Boltzmann equation in r2SCAN+rVV10 run on Ga2BiAs in I-42d finished: mean relative phonon linewidth at 300 K (dispersion-corrected r2SCAN) = 0.9 %